Calculated properties

## ferroelectric orthorhombic ZrO₂, H_O, Wyckoff site 4a, x = 0.13, y = 0.43, z = 0.36
r2SCAN with HSE06 band edges results
remark: further charges may be stable
unpaired electrons (charge +1): 0.00
unpaired electrons (charge 0): 1
unpaired electrons (charge -1): 0.00

## orthorhombic BaZn₂O₃ (Immm), Li_Zn, optimal growth conditions for forming the defect
r2SCAN with HSE06 band edges results
remark: further charges may be stable
formation energy with Fermi level in mid gap: -0.26 eV